Simulation summary

At the r2SCAN+rVV10 level, Sr3Cu2O4Br2 [I4/mmm, #139] shows a ΔE_hull of 0.0 meV per atom, an E_coh per atom of 4.73 eV atom⁻¹ and a calculated density of 5.43 g/cm^3.
According to PET-MAD-S 1.6 (machine-learned potential), Ir7Zn [Fm-3m, #225] has a polycrystalline longitudinal sound velocity of 4.801 km s⁻¹, a polycrystalline transverse sound velocity of 2.733 km s⁻¹ and a Debye temperature ΘD from the average sound velocity of 374.1 K.
According to AM05, KNaMnH6 [P4/nmm, #129] (remark: doubtful: it includes the strain energy of another functional's geometry) has a formation energy per atom of -0.09 eV atom⁻¹.
At the r2SCAN level, melilite-type Nd2Be2SiO7 (at 300 K) shows a cutoff frequency for 50% of the phonon heat transport of 61 1/cm and a cutoff frequency for 90% of the phonon heat transport of 156 1/cm.
At the r2SCAN level, HfRuTe [F-43m, #216] shows a modulus of rigidity (G) of 66.8 GPa, a Young's modulus E of 175 GPa, a negative ratio of transverse to axial strain of 0.31, a calculated density of 11 g/cm^3, a bulk modulus of 157 GPa and a universal anisotropic index of 0.01.
At the HSE06 level, Nb_Ti in rhombohedral barium metatitanate (remark: further charges may be stable) shows a zero-phonon line energy E_ZPL for capture of a hole by the defect with charge 0 of 3.40 eV, a Franck–Condon relaxation energy on hole trapping by the 0 charge state of 0.81 eV, a ⟨ħω⟩ (h⁺ capture, initial q = 0) of 78 meV, a lower bound on the Huang–Rhys factor S for hole capture in charge state 0 of 10.3, a classical hole capture barrier (q = 0) of 2.06 eV and a peak emission energy Eem for hole capture at charge 0 (if radiative) of 2.59 eV.
At the PET-OMat-S+D3(BJ) (machine-learned potential) level, AgCuAl2Te4 [I-42m] shows a lowest Γ-point phonon frequency excluding acoustic modes (imaginary reported as negative) of 35.03 1/cm, an average κL at 300 K of 2.438 W/(m·K), a lattice contribution to the thermal conductivity normal to the c axis at 300 K of 2.717 W/(m·K), a lattice thermal conductivity in the c direction at 300 K of 1.880 W/(m·K) and an average κL at 300 K (isotopically pure) of 2.457 W/(m·K).
According to r2SCAN, the (101) BaIr2Be2 surface [Fddd, #70] has a surface energy per unit area of 1.23 J m-2.
At the r2SCAN level, YAg4Au [F-43m, #216] shows a bulk elastic modulus of 102 GPa.
At the r2SCAN level, BaLa2Sc2O7 [P42/mnm, #136] shows a root mean square atomic displacement (O, ∥ c, 298 K) of 0.090 angstrom and an O RMS displacement ⊥ c at 298 K of 0.090 angstrom.
According to HSE06 + SOC, electrons in Ba3Ga2HfO8 [P-3m1] has a (S²σ/τ)_max at T = 300 K of 2.6 ×10¹⁰ W/(m K² s), a (S²σ/τ)_max at T = 600 K of 7.2 ×10¹⁰ W/(m K² s) and a (S²σ/τ)_max at T = 900 K of 12 ×10¹⁰ W/(m K² s).
At the r2SCAN+rVV10 level, Sb2Te2Se/PtSTe bilayer shows an interfacial binding energy (Eb) of 15.25 meV/Å², an interface spacing of 3.777 angstrom and an interfacial dipole of 0.089 eV.
At the r2SCAN+rVV10 level, a Fm-3m titanium nitride (100)/P21/m zirconium triselenide (001) junction shows a shortest interatomic distance across the interface of 2.88 angstrom and an interfacial dipole of -2.17 eV.
At the r2SCAN level, CsRb2KAu4 [R-3m] shows a number of electrons in occupied 5d states per Au atom of 9.9 and a DOS-weighted average of E − E_VBM over occupied Au 5d states of -2.80 eV.
According to HSE06, the (011) SrSn4Te5 surface [Immm, #71] (a half layer of Te termination above Sn, Te, Sn, Te and Sr, from the bulk band edges) has a conduction band minimum below the vacuum level of 3.88 eV.
At the r2SCAN+U level, MnSnF4 [P-1, #2] shows a ΔE_hull of 18 meV per atom, a calculated density of 4.73 g/cm^3 and a formation energy with SOC of -2.662 eV atom⁻¹.